Simulation summary

* spinel ZnIn2O4 [Fd-3m]: DFT-PBEsol cell volume 713.1 Å³, number of atoms in the cell 56
* TaTiC [R3m, No. 160]: SevenNet-0 (machine-learned potential) cell volume V (hexagonal axes, Z = 3) 121.6 Å³
* corundum-type diindium trioxide: MS2 cell volume V (hexagonal axes) 384.3 Å³, number of formula units Z 6
* PbSnSb<sub>2</sub>O<sub>4</sub>Cl<sub>2</sub> [Amm2, No. 38]: DFT-PBEsol unit cell volume (20 atoms) 360.1 Å³